Simulation summary

Formula  Symmetry  Functional  Result
Mg3Au2Al  Ibam, orthorhombic  r²SCAN  electrons per atom (filled shells, Au 5d) 9.7; band centre from the Fermi level (filled shells, Au 5d) -5.48 eV; electrons per atom (filled shells, Al 3p) 2.9; band centre from the Fermi level (filled shells, Al 3p) -3.90 eV
C16H9NO2S  P-1, triclinic  r2SCAN+rVV10  electrons per atom (filled shells, C 2p) 2.7; band centre from the valence band top (filled shells, C 2p) -5.15 eV; electrons per atom (filled shells, H 1s) 0.7; band centre from the valence band top (filled shells, H 1s) -5.92 eV; electrons per atom (filled shells, O 2p) 4.4; band centre from the valence band top (filled shells, O 2p) -4.44 eV
LiCaMnH8  I-4, tetragonal  r²SCAN  electrons per atom (filled shells, Mn 3d) 6.3; band centre from the valence band top (filled shells, Mn 3d) -2.10 eV; electrons per atom (filled shells, H 1s) 1.3; band centre from the valence band top (filled shells, H 1s) -3.99 eV
CsRbPtF6  P-31c, trigonal  r²SCAN  electrons per atom (filled shells, Cs 5p) 6.0; band centre from the valence band top (filled shells, Cs 5p) -5.98 eV; electrons per atom (filled shells, Rb 4p) 6.0; band centre from the valence band top (filled shells, Rb 4p) -8.53 eV; electrons per atom (filled shells, Pt 5d) 7.4; band centre from the valence band top (filled shells, Pt 5d) -2.97 eV
Na2YWO4(PO4)  Ibca, orthorhombic  r²SCAN  electrons per atom (filled shells, Y 4d) 1.1; band centre from the valence band top (filled shells, Y 4d) -2.87 eV; electrons per atom (filled shells, W 5d) 3.2; band centre from the valence band top (filled shells, W 5d) -3.16 eV; electrons per atom (filled shells, P 3p) 1.0; band centre from the valence band top (filled shells, P 3p) -4.63 eV
Cs3RuBr7  P4/mbm, tetragonal  r2SCAN+rVV10  electrons per atom (filled shells, Cs 5p) 6.0; band centre from the valence band top (filled shells, Cs 5p) -7.17 eV; electrons per atom (filled shells, Ru 4d) 6.5; band centre from the valence band top (filled shells, Ru 4d) -3.15 eV; electrons per atom (filled shells, Br 4p) 5.5; band centre from the valence band top (filled shells, Br 4p) -1.88 eV
Sr6CaY2Cu6Ga3O21  Cc, monoclinic  r²SCAN  electrons per atom (filled shells, Ga 4p) 0.8; band centre from the Fermi level (filled shells, Ga 4p) -3.42 eV; electrons per atom (filled shells, O 2p) 5.1; band centre from the Fermi level (filled shells, O 2p) -2.79 eV
C15H26Br2N2Zn  P1, triclinic  r2SCAN+rVV10  electrons per atom (filled shells, N 2p) 3.5; band centre from the valence band top (filled shells, N 2p) -4.70 eV; electrons per atom (filled shells, H 1s) 0.7; band centre from the valence band top (filled shells, H 1s) -4.81 eV; electrons per atom (filled shells, Zn 3d) 10; band centre from the valence band top (filled shells, Zn 3d) -5.16 eV
Y3AgC  Pnma, orthorhombic  r²SCAN  electrons per atom (filled shells, Y 4d) 1.9; band centre from the Fermi level (filled shells, Y 4d) -1.74 eV; electrons per atom (filled shells, Ag 4d) 9.7; band centre from the Fermi level (filled shells, Ag 4d) -5.15 eV; electrons per atom (filled shells, C 2p) 3.4; band centre from the Fermi level (filled shells, C 2p) -2.03 eV
Ca2Pd3Sb  R-3m, rhombohedral  r²SCAN  electrons per atom (filled shells, Pd 4d) 9.5; band centre from the Fermi level (filled shells, Pd 4d) -3.20 eV; electrons per atom (filled shells, Sb 5s) 1.6; band centre from the Fermi level (filled shells, Sb 5s) -10.31 eV; electrons per atom (filled shells, Sb 5p) 3.9; band centre from the Fermi level (filled shells, Sb 5p) -3.99 eV
KInF4  Pnma  r²SCAN  electrons per atom (filled shells, K 3p) 6.0; band centre from the valence band top (filled shells, K 3p) -8.98 eV; electrons per atom (filled shells, In 5s) 0.4; band centre from the valence band top (filled shells, In 5s) -4.01 eV; electrons per atom (filled shells, In 5p) 0.5; band centre from the valence band top (filled shells, In 5p) -2.32 eV
Mn2Pd3In  Cmmm, orthorhombic  r²SCAN  electrons per atom (filled shells, Mn 3d) 5.4; band centre from the Fermi level (filled shells, Mn 3d) -3.63 eV; electrons per atom (filled shells, Pd 4d) 9.4; band centre from the Fermi level (filled shells, Pd 4d) -3.53 eV; electrons per atom (filled shells, In 5s) 1.2; band centre from the Fermi level (filled shells, In 5s) -6.43 eV
Zn3(BO3)(PO4)  P-6  r²SCAN  electrons per atom (filled shells, O 2p) 5.2; band centre from the valence band top (filled shells, O 2p) -3.26 eV
La5Ag2N2  Ima2, orthorhombic  r2SCAN+rVV10  electrons per atom (filled shells, La 5d) 1.9; band centre from the Fermi level (filled shells, La 5d) -1.84 eV; electrons per atom (filled shells, La 4f) 0.2; band centre from the Fermi level (filled shells, La 4f) -2.11 eV; electrons per atom (filled shells, Ag 4d) 9.7; band centre from the Fermi level (filled shells, Ag 4d) -5.14 eV
Zn2Ga4Al3  P3m1, trigonal  r²SCAN  electrons per atom (filled shells, Al 3p) 2.1; band centre from the Fermi level (filled shells, Al 3p) -4.64 eV
Y2Ru  I4/mcm, tetragonal  r²SCAN  electrons per atom (filled shells, Y 4d) 1.9; band centre from the Fermi level (filled shells, Y 4d) -1.79 eV; electrons per atom (filled shells, Ru 4d) 7.6; band centre from the Fermi level (filled shells, Ru 4d) -1.85 eV
Hf2Nb3Ga4  P21/c, monoclinic  r²SCAN  electrons per atom (filled shells, Hf 5d) 3.0; band centre from the Fermi level (filled shells, Hf 5d) -1.78 eV; electrons per atom (filled shells, Nb 4d) 4.3; band centre from the Fermi level (filled shells, Nb 4d) -1.77 eV; electrons per atom (filled shells, Ga 4s) 1.0; band centre from the Fermi level (filled shells, Ga 4s) -6.77 eV
Sc5PtGa4  P4/mmm  r²SCAN  electrons per atom (filled shells, Ga 4p) 2.4; band centre from the Fermi level (filled shells, Ga 4p) -2.77 eV
guanine (C5H5N5O)  P21/c, monoclinic  r2SCAN+rVV10  electrons per atom (filled shells, N 2p) 3.6; band centre from the valence band top (filled shells, N 2p) -5.17 eV
CrVAsO6  P42nm  r2SCAN+U  electrons per atom (filled shells, Cr 3d) 4.0; band centre from the valence band top (filled shells, Cr 3d) -2.44 eV; electrons per atom (filled shells, V 3d) 2.9; band centre from the valence band top (filled shells, V 3d) -3.25 eV; electrons per atom (filled shells, As 4s) 0.7; band centre from the valence band top (filled shells, As 4s) -10.49 eV
Y2Ga3Al2  Cmcm, orthorhombic  r²SCAN  electrons per atom (filled shells, Y 4d) 2.1; band centre from the Fermi level (filled shells, Y 4d) -2.21 eV; electrons per atom (filled shells, Ga 4s) 1.0; band centre from the Fermi level (filled shells, Ga 4s) -7.18 eV; electrons per atom (filled shells, Ga 4p) 2.4; band centre from the Fermi level (filled shells, Ga 4p) -3.12 eV
V12Sn3Si  Pmmm  r²SCAN  electrons per atom (filled shells, V 3d) 4.0; band centre from the Fermi level (filled shells, V 3d) -1.47 eV; electrons per atom (filled shells, Sn 5s) 1.3; band centre from the Fermi level (filled shells, Sn 5s) -8.61 eV; electrons per atom (filled shells, Sn 5p) 3.3; band centre from the Fermi level (filled shells, Sn 5p) -3.43 eV
Sr3Ag2In7  R-3m, rhombohedral  r²SCAN  electrons per atom (filled shells, Ag 4d) 9.8; band centre from the Fermi level (filled shells, Ag 4d) -5.17 eV; electrons per atom (filled shells, In 5s) 1.2; band centre from the Fermi level (filled shells, In 5s) -5.48 eV; electrons per atom (filled shells, In 5p) 2.5; band centre from the Fermi level (filled shells, In 5p) -2.66 eV
Ba3Mn2ZrO9  P63/mmc, hexagonal  r2SCAN+U  electrons per atom (filled shells, Ba 5p) 5.9; band centre from the valence band top (filled shells, Ba 5p) -10.43 eV; electrons per atom (filled shells, Mn 3d) 4.8; band centre from the valence band top (filled shells, Mn 3d) -3.64 eV; electrons per atom (filled shells, Zr 4d) 1.9; band centre from the valence band top (filled shells, Zr 4d) -3.03 eV